First-principles data

With r2SCAN + SOC, we obtain for ThCr2Si2-type TlCo2S2 (I4/mmm) an orbital moments (spins along c, Co) of 0.075 μB and an orbital moments (spins along a, Co) of 0.087 μB. With r2SCAN + SOC, we obtain for Nb2Cr2C3 (C2/m) an orbital moments (spins along [0.18 0 1], Nb) of -0.004 μB. With r2SCAN + SOC, we obtain for La2CoNi3P4 (P-4m2) an orbital moments (spins along c, Co) of 0.060 μB and an orbital moments (spins along a, Co) of 0.046 μB. With r2SCAN + SOC, we obtain for Ni12PtGe3 (P4/mmm) an orbital moments (spins along c, Pt) of 0.127 μB and an orbital moments (spins along a, Pt) of 0.166 μB. With r2SCAN + SOC, we obtain for Ni2PtCu3 (R-3m) an orbital moments (spins along a, Pt) of 0.021 μB. Calculations on FeNiPt2 (Pmmm) with r2SCAN + SOC yield an orbital moments (spins along b, Ni) of 0.054 μB. With r2SCAN + SOC, we obtain for Ta4FeP (P4/mcc) an orbital moments (spins along c, Ta) of -0.004 μB, an orbital moments (spins along c, Fe) of 0.104 μB and an orbital moments (spins along a, Fe) of 0.062 μB. With r2SCAN + SOC, we obtain for YCo4Zn (F-43m) an orbital moments (spins along a, Y) of -0.009 μB and an orbital moments (spins along a, Co) of 0.088 μB. Calculations on CoNi3 (P6_3/mmc) with r2SCAN + SOC yield an orbital moments (spins along c, Co) of 0.078 μB, an orbital moments (spins along c, Ni) of 0.049 μB, an orbital moments (spins along a, Co) of 0.079 μB and an orbital moments (spins along a, Ni) of 0.046 μB. Calculations on AuCrS2 (R3m) with r2SCAN + SOC yield an orbital moments (spins along c, Au) of -0.003 μB, an orbital moments (spins along a, Au) of 0.007 μB and an orbital moments (spins along a, Cr) of -0.031 μB. Calculations on MnFeRuSi (F-43m) with r2SCAN + SOC yield an orbital moments (spins along [1 −1 1], Ru) of -0.013 μB and an orbital moments (spins along [110], Ru) of -0.002 μB. Calculations on TiFeP (Pnma) with r2SCAN + SOC yield an orbital moments (spins along b, Ti) of 0.000 μB and an orbital moments (spins along a, Ti) of -0.004 μB. With r2SCAN + SOC, we obtain for Ag2MnF8 (P-3m1) an orbital moments (spins along c, Ag) of 0.008 μB, an orbital moments (spins along c, Mn) of -0.026 μB, an orbital moments (spins along a, Ag) of 0.109 μB and an orbital moments (spins along a, Mn) of -0.016 μB. Calculations on TaV2Au2 (I4/mmm) with r2SCAN + SOC yield an orbital moments (spins along [110], V) of -0.077 μB, an orbital moments (spins along [110], Au) of 0.005 μB, an orbital moments (spins along c, V) of -0.076 μB and an orbital moments (spins along c, Au) of 0.005 μB.